{"formula": "Al4Fe15Zn", "sg": "P4/mmm, #123", "xc": "DFT (r2SCAN)", "energy above hull (E_hull) [meV atom⁻¹]": 19, "E_coh [eV per atom]": 4.43, "total density of states (TDOS) at E_F [per eV per atom]": 0.42, "band-structure Sommerfeld coefficient γ_band [mJ/(mol K²)]": 19.8, "ρ_calc [g/cc]": 6.95}
{"formula": "Heusler GaHfNi2", "xc": "PBEsol+DMFT", "Sommerfeld parameter γ [mJ/(mol K²)]": 8.388}
{"formula": "A15 Nb3Si", "sg": "Pm-3n, #223", "xc": "r²SCAN, harmonic, at constant volume", "lattice specific heat at 298 K in the harmonic approximation (r2SCAN) [J/(mol K)]": 93.6}
{"formula": "CuMn2NiSb2", "sg": "R3m, #160", "xc": "DFT (r2SCAN)", "energy above hull (E_hull) [meV atom⁻¹]": 2, "E_coh [eV per atom]": 3.62, "total density of states (TDOS) at E_F [per eV per atom]": 0.17, "band-structure Sommerfeld coefficient γ_band [mJ/(mol K²)]": 2.34, "ρ_calc [g/cc]": 7.34, "formation energy per atom including spin-orbit coupling [eV per atom]": -0.262}
{"formula": "Ni2Si4TiV", "sg": "P4/mmm, #123", "xc": "PBEsol+DMFT", "Sommerfeld parameter γ [mJ/(mol K²)]": 23.208}
{"formula": "ordered BaIn0.5Ga1.5Ge2", "sg": "P-4m2, #115", "xc": "DFT (r2SCAN)", "energy above hull (E_hull) [meV atom⁻¹]": 89, "E_coh [eV per atom]": 3.44, "total density of states (TDOS) at E_F [per eV per atom]": 0.33, "band-structure Sommerfeld coefficient γ_band [mJ/(mol K²)]": 3.85, "ρ_calc [g/cc]": 6.14}
{"formula": "SiW", "sg": "P213, #198", "xc": "PET-OMAD-S (machine-learned potential)", "wavenumber of the lowest-lying optical phonon at the Brillouin zone centre (negative if imaginary) [1/cm]": 102.5, "isotropically averaged linear thermal expansion coefficient (TEC) at 300 K [10⁻⁶/K]": 6.969, "mean Gruneisen parameter ⟨γ⟩ (300 K)": 1.889, "C_P(T = 300 K) [J/(mol K)]": 44.86, "entropy at 298.15 K [J/(mol K)]": 56.56}
{"formula": "TaMoSi3C5", "sg": "P3m1", "xc": "PBEsol+DMFT", "Sommerfeld parameter γ [mJ/(mol K²)]": 5.84}
{"formula": "F7GeY", "sg": "P21/c, #14", "xc": "DFT (r2SCAN)", "C_V at 50 K [J/(mol K)]": 29.7, "C_V at 100 K [J/(mol K)]": 82.8, "C_V at 200 K [J/(mol K)]": 150.3, "C_V at 298 K [J/(mol K)]": 181.8, "C_V at 600 K [J/(mol K)]": 211.5, "C_V at 1000 K [J/(mol K)]": 219.6}
{"formula": "CoMn3O8", "sg": "P63mc, #186", "xc": "r²SCAN+U", "C_V at 50 K [J/(mol K)]": 11, "C_V at 100 K [J/(mol K)]": 49, "C_V at 200 K [J/(mol K)]": 143, "C_V at 298 K [J/(mol K)]": 204, "C_V at 600 K [J/(mol K)]": 270, "C_V at 1000 K [J/(mol K)]": 288}
{"formula": "CoSb2(s)", "xc": "DFT (r2SCAN)", "relative volume of formation [%]": -18.4, "formation energy relative to the pure elements [kJ/mol]": -29.01, "energy with respect to the most stable combination of other phases [kJ/mol]": 9.6}
{"formula": "La2SbTe", "sg": "R-3m", "xc": "r²SCAN+rVV10, harmonic, at constant volume", "lattice specific heat at 298 K in the harmonic approximation (r2SCAN) [J/(mol K)]": 97.6}
{"formula": "Pd3S8V2", "sg": "P-3m1, #164", "xc": "r²SCAN+rVV10", "phonon contribution to the entropy (T = 50 K) [J/(mol K)]": 48, "phonon contribution to the entropy (T = 100 K) [J/(mol K)]": 127, "phonon contribution to the entropy (T = 200 K) [J/(mol K)]": 269, "phonon contribution to the entropy (T = 298 K) [J/(mol K)]": 374, "phonon contribution to the entropy (T = 600 K) [J/(mol K)]": 584, "phonon contribution to the entropy (T = 1000 K) [J/(mol K)]": 746}
{"formula": "RhIn", "sg": "R-3m", "xc": "PBEsol+DMFT", "Sommerfeld parameter γ [mJ/(mol K²)]": 4.384}
{"formula": "Rb3U3GeSe8", "sg": "R-3m", "xc": "r²SCAN+rVV10", "energy above hull (E_hull) [meV atom⁻¹]": 33, "E_coh [eV per atom]": 4.48, "total density of states (TDOS) at E_F [per eV per atom]": 0.27, "band-structure Sommerfeld coefficient γ_band [mJ/(mol K²)]": 9.4, "ρ_calc [g/cc]": 5.73, "formation energy per atom including spin-orbit coupling [eV per atom]": -1.397}
{"formula": "69.3HfO2-25.5Al2O3-5.2Nb2O5 glass (mol%)", "xc": "r²SCAN+rVV10", "remark": "a learned potential made the glass", "vibrational entropy at 300 K [k_B per atom]": 2.12, "zero-point energy [meV atom⁻¹]": 76.3}
{"formula": "FeNiScZr", "sg": "F-43m, #216", "xc": "DFT (r2SCAN)", "energy above hull (E_hull) [meV atom⁻¹]": 128, "E_coh [eV per atom]": 4.96, "total density of states (TDOS) at E_F [per eV per atom]": 0.47, "band-structure Sommerfeld coefficient γ_band [mJ/(mol K²)]": 4.40, "ρ_calc [g/cc]": 6.50}
{"formula": "Sc2V4O9", "sg": "P2/c", "xc": "r²SCAN+U", "C_V at 50 K [J/(mol K)]": 18, "C_V at 100 K [J/(mol K)]": 86, "C_V at 200 K [J/(mol K)]": 214, "C_V at 298 K [J/(mol K)]": 282, "C_V at 600 K [J/(mol K)]": 346, "C_V at 1000 K [J/(mol K)]": 364}
{"formula": "Ag2La8Pt", "sg": "C2/m, #12", "xc": "DFT (r2SCAN)", "energy above hull (E_hull) [meV atom⁻¹]": 35, "E_coh [eV per atom]": 4.22, "total density of states (TDOS) at E_F [per eV per atom]": 0.81, "band-structure Sommerfeld coefficient γ_band [mJ/(mol K²)]": 21.0, "ρ_calc [g/cc]": 7.36, "formation energy per atom including spin-orbit coupling [eV per atom]": -0.315}
{"formula": "NiPdV", "sg": "C2/m, #12", "xc": "DFT (r2SCAN)", "energy above hull (E_hull) [meV atom⁻¹]": 50, "E_coh [eV per atom]": 4.70, "total density of states (TDOS) at E_F [per eV per atom]": 0.70, "band-structure Sommerfeld coefficient γ_band [mJ/(mol K²)]": 4.98, "ρ_calc [g/cc]": 9.37}
{"formula": "FeGePb", "sg": "Ima2, #46", "case": "using the FeSnPb cell parameters", "xc": "PBEsol+DMFT", "Sommerfeld parameter γ [mJ/(mol K²)]": 73.08}
{"formula": "Cu3Au-type Ni3Pt", "case": "(110) in-plane biaxial strain of -1%", "xc": "PBEsol+DMFT", "Sommerfeld parameter γ [mJ/(mol K²)]": 39.664}
{"formula": "SrBi2O4", "sg": "I41", "measured": "SrBi2O4 (C2/m): standard entropy 206.1 J/(mol K) (298.15 K, low-temperature heat capacity)", "xc": "DFT (r2SCAN)", "phonon contribution to the entropy (T = 50 K) [J/(mol K)]": 32.9, "phonon contribution to the entropy (T = 100 K) [J/(mol K)]": 80.5, "phonon contribution to the entropy (T = 200 K) [J/(mol K)]": 156.8, "phonon contribution to the entropy (T = 298 K) [J/(mol K)]": 213.5, "phonon contribution to the entropy (T = 600 K) [J/(mol K)]": 326.2, "phonon contribution to the entropy (T = 1000 K) [J/(mol K)]": 413.0}
{"formula": "Nb5Ta4", "sg": "I4/mmm, #139", "xc": "DFT (r2SCAN)", "energy above hull (E_hull) [meV atom⁻¹]": 3, "E_coh [eV per atom]": 7.11, "total density of states (TDOS) at E_F [per eV per atom]": 1.28, "band-structure Sommerfeld coefficient γ_band [mJ/(mol K²)]": 27.18, "ρ_calc [g/cc]": 12.17, "formation energy per atom including spin-orbit coupling [eV per atom]": -0.005}
{"formula": "La12Co6Ga", "sg": "Im-3", "xc": "DFT (r2SCAN)", "energy above hull (E_hull) [meV atom⁻¹]": 75, "E_coh [eV per atom]": 4.18, "total density of states (TDOS) at E_F [per eV per atom]": 0.81, "band-structure Sommerfeld coefficient γ_band [mJ/(mol K²)]": 36.5, "ρ_calc [g/cc]": 6.67}
{"formula": "Au3GaSc4", "sg": "R-3m, #166", "xc": "DFT (r2SCAN)", "energy above hull (E_hull) [meV atom⁻¹]": 10, "E_coh [eV per atom]": 4.46, "total density of states (TDOS) at E_F [per eV per atom]": 0.61, "band-structure Sommerfeld coefficient γ_band [mJ/(mol K²)]": 11.44, "ρ_calc [g/cc]": 9.05, "formation energy per atom including spin-orbit coupling [eV per atom]": -0.832}
{"formula": "cubic perovskite BaNbO3", "case": "(111) in-plane biaxial strain of -0.5%", "xc": "PBEsol+DMFT", "Sommerfeld parameter γ [mJ/(mol K²)]": 4.425}
{"formula": "AuPd2Sc2", "sg": "P4/mbm, #127", "xc": "DFT (r2SCAN)", "energy above hull (E_hull) [meV atom⁻¹]": 55, "E_coh [eV per atom]": 4.78, "total density of states (TDOS) at E_F [per eV per atom]": 0.72, "band-structure Sommerfeld coefficient γ_band [mJ/(mol K²)]": 8.45, "ρ_calc [g/cc]": 9.15, "formation energy per atom including spin-orbit coupling [eV per atom]": -0.853}
{"formula": "O7P2Rb2Sr", "sg": "C2/c, #15", "xc": "DFT (r2SCAN)", "C_V at 50 K [J/(mol K)]": 70, "C_V at 100 K [J/(mol K)]": 124, "C_V at 200 K [J/(mol K)]": 180, "C_V at 298 K [J/(mol K)]": 214, "C_V at 600 K [J/(mol K)]": 265, "C_V at 1000 K [J/(mol K)]": 286}
{"formula": "CoMn4V5", "sg": "P4/mmm, #123", "xc": "DFT (r2SCAN)", "energy above hull (E_hull) [meV atom⁻¹]": 36, "E_coh [eV per atom]": 4.28, "total density of states (TDOS) at E_F [per eV per atom]": 0.51, "band-structure Sommerfeld coefficient γ_band [mJ/(mol K²)]": 12.0, "ρ_calc [g/cc]": 6.88}
{"formula": "NbS3SeW", "sg": "Pm, #6", "xc": "r²SCAN+rVV10", "energy above hull (E_hull) [meV atom⁻¹]": 27, "E_coh [eV per atom]": 5.51, "total density of states (TDOS) at E_F [per eV per atom]": 0.38, "band-structure Sommerfeld coefficient γ_band [mJ/(mol K²)]": 5.34, "ρ_calc [g/cc]": 6.44, "formation energy per atom including spin-orbit coupling [eV per atom]": -0.986}
{"formula": "AlFeTi", "sg": "Pnma, #62", "xc": "DFT (r2SCAN)", "energy above hull (E_hull) [meV atom⁻¹]": 71, "E_coh [eV per atom]": 4.61, "total density of states (TDOS) at E_F [per eV per atom]": 0.44, "band-structure Sommerfeld coefficient γ_band [mJ/(mol K²)]": 3.15, "ρ_calc [g/cc]": 5.11}